With PET-MAD-S 1.6 (machine-learned potential), we obtain for orthorhombic NaAg$_3$HfS$_4$ [Imm2, orthorhombic] a volume of the conventional unit cell of 958.3 Å³ and a number of formula units Z of 4.

With LDA, we obtain for orthorhombic CuHfTiAs$_3$ [Pmm2, orthorhombic] a cell volume V of 97.83 Å³ and a number of formula units Z of 1.

With rigid-ion Morse (force field), we obtain for α-quartz SiO$_2$ [P3$_2$21, trigonal] a unit-cell volume (9 atoms) of 114.1 Å³.

Calculations on orthorhombic MgO$_2$ [Immm, orthorhombic] with MACE-MPA-0 (machine-learned potential) yield a conventional cell volume (6 atoms) of 59.69 Å³.

With r2SCAN+D3(BJ), we obtain for SnF4 [I-43m] (remark: doubtful: two programs disagree under rVV10) a volume of the unit cell of 130.8 Å³ and a number of atoms in the cell of 10.

With r2SCAN, we obtain for orthorhombic InAl$_3$O$_6$ [Pca2$_1$, orthorhombic] a unit cell volume of 828.0 Å³ and a number of formula units Z of 8.

With PBEsol, we obtain for tetragonal MgBi$_2$O$_6$ [P-42$_1$m, tetragonal] a volume of the unit cell of 237.4 Å³, a number of atoms in the cell of 18 and a volume per atom of 13.19 Å³.

With PBEsol, we obtain for tetragonal ThSnSe [I4/mmm, tetragonal] a cell volume of 307.0 Å³ and a number of formula units Z of 4.